{"compound": "melt-quenched amorphous Ca36Mg25Si39", "method": "r²SCAN", "remark": "a learned potential made the glass", "density [g/cm³]": 2.125, "formation energy [eV/atom]": -0.269}
{"compound": "NdPtAl3", "space_group": "I4mm", "method": "r²SCAN", "density [g/cm³]": 7.05, "energy above competing phases [meV/atom]": 4, "states at Fermi level [per eV per atom]": 0.43}